DFT results

monoclinic NaSr₂ReO₆ [P2₁/c, monoclinic] was studied in DFT (r2SCAN), where its cell volume equals 269.4 Å³, its number of formula units Z equals 2 and its volume per atom equals 13.47 Å³.

Within DFT (r2SCAN), orthorhombic LiFeN [Pnma, orthorhombic] is found to have a conventional cell volume of 134.9 Å³ and a number of atoms in the cell of 12.

3R-CuCNS was studied in DFT-PBEsol, where its unit cell volume (hexagonal axes, Z = 3) equals 199.2 Å³.

Within DFT-PBEsol, tetragonal Ti₂Nb₂Mo₂CoCu [P4̄m2, tetragonal] is found to have a cell volume V of 118.8 Å³ and a number of atoms in the cell of 8.

Within r2SCAN+rVV10, tetragonal Na₂InGaTe₄ [I4̄, tetragonal] is found to have a conventional cell volume of 560.5 Å³, a number of formula units Z of 2 and a volume per atom of 35.03 Å³.

Within hybrid DFT (HSE06), orthorhombic SiSeS [Ima2, orthorhombic] is found to have a unit cell volume of 410.2 Å³ and a number of atoms in the cell of 12.

orthorhombic LiV₂O₅ [Pmn2₁, orthorhombic] was studied in PBE+U, where its unit-cell volume (Z = 2) equals 204.3 Å³ and its volume per atom equals 12.77 Å³.

cubic BN was studied in DFT-PBEsol, where its cell volume (8 atoms) equals 46.95 Å³.

Within DFT-PBEsol, cubic ordered Hf₀.₅Ti₀.₅Cl₃ [Fm3̄m, cubic] is found to have a cell volume V (32 atoms) of 924.6 Å³.

tetragonal GaPO₄ [I4̄, tetragonal] was studied in DFT (r2SCAN), where its volume of the unit cell (Z = 2) equals 179.4 Å³ and its volume per atom equals 14.95 Å³.

Within r2SCAN+U, monoclinic NiF₃ [C2/c, monoclinic] is found to have a volume of the conventional unit cell (Z = 4) of 170.7 Å³.

Within DFT (r2SCAN), monoclinic AuInTe₄ [C2/m, monoclinic] is found to have a cell volume V (12 atoms) of 361.2 Å³ and a volume per atom of 30.10 Å³.

rhombohedral Mn₂O₃ [R3̄, rhombohedral] was studied in r2SCAN+U, where its cell volume V (hexagonal axes) equals 1272 Å³, its number of atoms in the cell equals 120 and its volume per atom equals 10.60 Å³.

Within DFT (LDA), hexagonal NiCo₆Pt [P6̄m2, hexagonal] is found to have a cell volume V (8 atoms) of 85.81 Å³.

tetragonal HfTaMn₂ [P4/mmm, tetragonal] was studied in PET-OMat-S (machine-learned potential), where its conventional cell volume equals 60.03 Å³, its number of atoms in the cell equals 4 and its volume per atom equals 15.01 Å³.

Within rev-vdW-DF2, monoclinic Mg₂CdGeO₄ [Cm, monoclinic] is found to have a conventional cell volume of 204.0 Å³ and a number of formula units Z of 2.